Simulation summary

amorphous Si₀.₄₂₉B₀.₅₇₁:H (37 at.% H, 2.069 g/cm3) by r2SCAN+rVV10 (remark: a learned potential made the glass; this method failed its lab check; its conductivities tend to be low) => Allen-Feldman thermal conductivity at 300 K 0.536 W/(m K), thermal diffusivity at 300 K 0.258 mm²/s
NiS3O9 in Cc by r2SCAN+U => net magnetic moment 0.00 μB per atom
ZnK₃F₆ in P-1, +3% (001) biaxial strain by r2SCAN => lowest optical phonon at the zone centre (negative if imaginary) 36.02 cm⁻¹
SrTl(110) [Pm-3m] with a VB₂(10-11) [P6/mmm] overlayer by r2SCAN+rVV10 => work of separation 1.84 J/m², shortest distance across 2.64 Å, contact potential 1.58 eV